DFT results

crystal & theory & remark & result \\
\hline
amorphous Ta71Si24Ga5 oxide & r2SCAN+rVV10 & a learned potential made the glass; this method failed its lab check; its conductivities tend to be low & κ$_{AF}$(600 K) 0.727 W/(m K) \\
melt-quenched amorphous Al$_{0.7}$Ta$_{0.24}$Ti$_{0.06}$O$_{1.77}$ & r2SCAN+rVV10 & a learned potential made the glass; this method failed its lab check; its conductivities tend to be low & κ$_{AF}$(600 K) 1.28 W/(m K) \\
melt-quenched amorphous B$_{0.55}$C$_{0.45}$ (1.719 g/cc) & r2SCAN+rVV10 & a learned potential made the glass; this method failed its lab check; its conductivities tend to be low & κ$_{AF}$(600 K) 1.82 W/(m K) \\
melt-quenched amorphous Si–Te (20 at.% Si and 80 at.% Te) & r2SCAN+rVV10 & a learned potential made the glass; this method failed its lab check; its conductivities tend to be low & κ$_{AF}$(100 K) 0.105 W/(m K); κ$_{AF}$(150 K) 0.109 W/(m K); κ$_{AF}$(200 K) 0.110 W/(m K); κ$_{AF}$(250 K) 0.111 W/(m K); κ$_{AF}$(400 K) 0.112 W/(m K); κ$_{AF}$(500 K) 0.113 W/(m K) \\